First-principles data

Formula & Symmetry & Case & Functional & Remark & Result & observed \\
\hline
Li$_3$TaO$_4$ & C2/m & (001)-plane biaxial strain: +2% & DFT (r2SCAN) & - & energy relative to the unstrained cell 4.929 meV/atom; mean in-plane stress, positive in tension 4.036 GPa & - \\
Ba$_2$TeSe$_2$ & I4/mmm & - & HSE06 with spin–orbit coupling & - & undoped Seebeck coefficient (c, 900 K) -642 μV/K & - \\
zinc-blende CdTe & - & vacancy-mediated Si diffusion on the Cd sublattice, neutral & hybrid DFT (HSE06) & - & migration barrier (in all three dimensions) 2.00 eV; top of the highest hop in which the guest moves 2.00 eV & - \\
KAg$_2$NpCl$_8$ & P$\bar{1}$ & - & r2SCAN+U & - & calculated band gap 0.24 eV & - \\
MgSeO$_3$ & Pnma & V$_{Se}^{0}$, Se-rich chemical potentials & DFT (r2SCAN) & - & change of net moment 0.0 μB & - \\
Fe4Ni15Ge & P4/mmm & - & DFT (r2SCAN) & - & nearest neighbours (Ni–Ni) 2.47 Å; nearest neighbours (Fe–Ni) 2.48 Å; nearest neighbours (Ni–Ge) 2.49 Å & - \\
BiFe$_2$GaO$_6$ & C2/c & - & r2SCAN+U & - & volume 13.8 Å³/atom & - \\
P4$_1$32 Mo$_3$Al$_2$C(100)/Fm$\bar{3}$m TaN(100) interface & - & - & r2SCAN+rVV10 & - & work of separation 3.70 J/m²; shortest distance across 2.03 Å; contact potential 1.16 eV & - \\
Zr$_3$Al$_4$ & Immm & - & PET-OMat-S (machine-learned potential) & - & energy of formation -0.47 eV/atom & - \\
monoclinic LaPO$_4$ & - & geometry: r2SCAN & B3LYP & - & calculated band gap 7.69 eV & band gap = 8.7 eV \\
Ca2BN2Br & R-3m & - & DFT (r2SCAN) & - & field gradient Vzz (Ca) 4.64 ×10²¹ V/m²; field gradient's asymmetry (Ca) 0.00; quadrupole coupling size (Ca) 4.58 MHz; highest NQR line (Ca) 0.981 MHz; field gradient Vzz (B) -3.63 ×10²¹ V/m²; field gradient's asymmetry (B) 0.00 & - \\
Ti$_2$Cu$_3$Al$_3$ & Pmmm & - & DFT (r2SCAN) & - & permittivity at 633 nm (ε1) 0.37; permittivity at 633 nm (ε2) 13 & - \\
Sr$_2$SeBr$_2$ & R$\bar{3}$m & - & r2SCAN+rVV10 & - & electrons per atom (filled shells, Se 4p) 5.5; band centre from the valence band top (filled shells, Se 4p) -0.66 eV; electrons per atom (filled shells, Br 4p) 5.8; band centre from the valence band top (filled shells, Br 4p) -1.71 eV & - \\
baryte (BaSO$_4$) & - & - & optB86b-vdW & - & isotropic shear modulus 20.9 GPa; isotropic Young's modulus 56.2 GPa; isotropic Poisson's ratio 0.342; elastic constant C11 97.9 GPa; elastic constant C12 53.9 GPa; elastic constant C13 34.9 GPa & shear modulus = 22.3 GPa (barite, isotropic polycrystalline average), Young's modulus = 57.8 GPa (barite, polycrystal, natural massive barite), Poisson's ratio = 0.32 (barite) \\
perovskite HoScO$_3$ & - & - & r2SCAN shifted to the HSE06 gap & - & refractive index at 589 nm (along a) 2.04; refractive index at 589 nm (along b) 1.99; refractive index at 589 nm (along c) 2.04 & - \\
SrMnO(BO3) & Pnma & at 600 K & r2SCAN+U & - & frequency below which heat is carried in 100 nm grains (50%) 70 cm-1; frequency below which heat is carried in 100 nm grains (90%) 560 cm-1 & - \\
Zn3GaAl3 & P63/m & - & DFT (r2SCAN) & - & states at the Fermi level per eV per atom of its element (Zn 3d) 0.013; states at the Fermi level per eV per atom of its element (Ga 4s) 0.10; states at the Fermi level per eV per atom of its element (Ga 4p) 0.24; states at the Fermi level per eV per atom of its element (Al 3p) 0.27 & - \\
RbSrNpBr$_6$ & P$\bar{3}$1c & - & r2SCAN+rVV10 & - & electron density of states mass 16 m_e; effective density of conduction states at 300 K 1.6e+21 per cm³; distance to the next conduction band of its spin 0.00 eV; distance to the conduction bottom of the other spin 0.78 eV; hole density of states mass 11 m_e; effective density of valence states at 300 K 8.6e+20 per cm³ & - \\
In$_7$Te$_{10}$ & R32 & Ni$_{In}$ (site 1 of 3), site fraction 1/14 & PBEsol+DMFT & - & largest lasting moment of a d shell in the paramagnet 0.687 μB; largest instantaneous moment of a d shell 1.048 μB & - \\
ReTe$_2$Cl$_{12}$ & P$\bar{1}$ & - & r2SCAN+rVV10 & - & isochoric specific heat at 298 K 0.402 J/(g K) & - \\
MgSn$_2$F$_6$(010) & P2$_1$/c & terminated by F over F and SnF, from the bulk band edges & hybrid DFT (HSE06) & - & surface ionization energy 7.52 eV & - \\
LaNiPoO$_6$ & C2 & - & r2SCAN+U & - & hole mass (at 3° from [10−1]) 3.1 m_e; hole mass (at 4° from [101]) 5.0 m_e; hole mass (along b) 5.9 m_e & - \\
Ba$_2$LaTaO$_6$ & C2/m & V$_{Ba}$ & r2SCAN with HSE06 band edges & further charges may be stable & emission width at 300 K (electron capture at charge -1) 0.74 eV & - \\
Ca$_8$AgAu$_2$ & Cm & - & DFT (r2SCAN) & - & calculated band gap with spin-orbit coupling 0.00 eV & - \\
Ca$_4$SnSe$_5$ & C2/m & n-type carriers & HSE06 with spin–orbit coupling & - & Seebeck coefficient at 900 K (doping 1e+18 per cm³) -645 μV/K; Seebeck coefficient at 900 K (doping 1e+19 per cm³) -447 μV/K; Seebeck coefficient at 900 K (doping 1e+20 per cm³) -255 μV/K; Seebeck coefficient at 900 K (doping 1e+21 per cm³) -99 μV/K & - \\
Sr$_3$W$_2$O$_9$ & R$\bar{3}$c & - & DFT (r2SCAN) & - & nearest neighbours (W–O) 1.81 Å; nearest neighbours (Sr–O) 2.69 Å & - \\
Rb$_6$ZnCoO$_5$ & Cm & - & r2SCAN+U & - & mean Bader charge (Rb) 0.80 e; mean Bader charge (Zn) 1.05 e; mean Bader charge (Co) 1.01 e; mean Bader charge (O) -1.37 e & - \\
MnCo2Zn4 & R-3m & - & DFT (r2SCAN) & doubtful: the cells may differ in a second way, such as a distortion that only some of them made, so their differences needn't come from the stated change & lowest optical phonon at the zone centre (negative if imaginary) 109.5 cm⁻¹ & - \\
CsRb$_2$MgBr$_5$ & Immm & (100)-plane biaxial strain: +1.5% & r2SCAN+D3(BJ) & - & lowest optical phonon at the zone centre (negative if imaginary) 41.61 cm⁻¹; mean electronic relative permittivity 2.661; long-wavelength refractive index (mean over directions) 1.631 & - \\
LiRhZrO$_4$ & Imma & - & DFT (r2SCAN) & - & energy above hull 69 meV/atom; cohesive energy 5.79 eV/atom; density 5.40 g/cm³ & - \\
ordered Ta$_4$CoAl$_{0.5}$Ga$_{0.5}$ & P422 & under biaxial strain of -3% in the (001) plane, other dimensions fixed & hybrid DFT (HSE06) & - & density of states within about 0.4 eV of the Fermi level 0.546 states/eV per atom; energy relative to the unstrained cell 50.45 meV/atom; mean in-plane stress, positive in tension -17.53 GPa & - \\
MgCd$_2$RuO$_6$ & P2$_1$/c & - & DFT (r2SCAN) & - & field gradient Vzz (Ru) 1.88 ×10²¹ V/m²; field gradient's asymmetry (Ru) 0.20; quadrupole coupling size (Ru) 20.9 MHz; highest NQR line (Ru) 6.23 MHz & - \\